First-principles data

| crystal | symmetry | case | theory | linear thermal expansion at 300 K in dynamics under a universal potential [10⁻⁶/K] |
|---|---|---|---|---|
| Rh3ScGe2 | Imma | temperature: 1600 | PET-MAD, by classical dynamics at 300 K | 11.5 |